Compound; Space group; Method; Result
Ga₄IrNiCo₂; R-3m, #166; r2SCAN meta-GGA; "modulus of rigidity 71.1 GPa; Young modulus 189 GPa; Poisson's ratio (μ) 0.33; density 10.7 g cm⁻³; inverse volume compressibility 182 GPa; A^U 0.82"
CeCaTlBr₆; P-31c, #163; r²SCAN+U; "abs(m_spin) on Ce (SOC) 1.00 μ_B; total spin moment (SOC included) 0.99 μB per formula unit"